Computed values

Crystal	Space group	Method	Result
Ni3Mg2O6	C2	r2SCAN+U	unit cell volume 632.3 Å³; number of atoms in the cell 66; volume per atom 9.580 Å³
OsSc3Cl3	P21/m	r2SCAN meta-GGA	unit cell volume 318.5 Å³; number of atoms in the cell 14